Computed values

Calculations on FeCo7 (space group P-6m2) with PBEsol+DMFT yield an electronic specific heat coefficient of 117.36 mJ/(mol K²).

Calculations on Nb2RuCo3 intermetallic (space group No. 194) with PBEsol+DMFT yield an electronic specific heat coefficient of 48.918 mJ/(mol K²).

Calculations on bulk CoSn with DFT (r2SCAN) yield a volume change on formation from the elements of -13.1 %, a heat of formation of -2.34 kJ/mol and an energy above the convex hull of competing phases of -1.94 kJ/mol.

Calculations on YIrC (yttrium iridium carbide) (space group No. 131) with DFT (r2SCAN) yield a convex hull distance ΔE_hull of 21 meV per atom, a crystal binding energy relative to isolated atoms of 6.91 eV per atom, a density of states at the Fermi energy of 0.39 per eV per atom, a bare electronic specific heat coefficient γ of 2.73 mJ/(mol K²), a density ρ of 9.81 g/cm^3 and a DFT+SOC formation energy of -0.620 eV per atom.

Calculations on Ba2In15Bi2 intermetallic (space group No. 166) with DFT (r2SCAN) yield a convex hull distance ΔE_hull of 105 meV per atom, a crystal binding energy relative to isolated atoms of 2.54 eV per atom, a density of states at the Fermi energy of 0.44 per eV per atom, a bare electronic specific heat coefficient γ of 19.9 mJ/(mol K²), a density ρ of 7.21 g/cm^3 and a DFT+SOC formation energy of -0.190 eV per atom.

Calculations on La3Mg3Pt2Cu intermetallic (space group No. 189) with DFT (r2SCAN) yield a convex hull distance ΔE_hull of 0.0 meV per atom, a crystal binding energy relative to isolated atoms of 4.28 eV per atom, a density of states at the Fermi energy of 0.67 per eV per atom, a bare electronic specific heat coefficient γ of 14.13 mJ/(mol K²), a density ρ of 7.37 g/cm^3 and a DFT+SOC formation energy of -0.694 eV per atom.

Calculations on NbPdGe (niobium palladium germanide) (space group No. 107) with PBEsol+DMFT yield an electronic specific heat coefficient of 5.211 mJ/(mol K²).

With PBEsol+DMFT, we obtain for Ti3Al (space group I4/mmm) (on the lattice of Ti3In) an electronic specific heat coefficient of 13.612 mJ/(mol K²).